DFT results

| formula | space group | system | functional | Np Mössbauer shift δ (w.r.t. NpAl2) [mm/s] |
|---|---|---|---|---|
| orthorhombic protactinium neptunium nitride (Pa3NpN7) | Cmcm | 237Np Mössbauer spectrum | DFT-r2SCAN | -50 |
| monoclinic cesium cadmium neptunium iodide (CsCdNpI6) | C2 | 237Np Mössbauer spectrum | DFT-r2SCAN | 27 |
| monoclinic NpCrOSe2 | C2/m | 237Np Mössbauer spectrum | DFT-r2SCAN | 24 |
| K3Ba2NpS6 | C2/m | 237Np Mössbauer spectrum | r2SCAN+rVV10 | -19 |
| monoclinic K3NpO8 | P21/c | 237Np Mössbauer spectrum | DFT-r2SCAN | -73 |
| trigonal yttrium chromium neptunium oxide (YCrNpO6) | P-31c | 237Np Mössbauer spectrum | DFT-r2SCAN | -60 |